Computed values

Compound	Symmetry	Method	Unit-cell volume (hexagonal axes) [Å³]	Number of atoms in the cell
NaCu2Ti2Te4	R3m	r2SCAN	655.6	27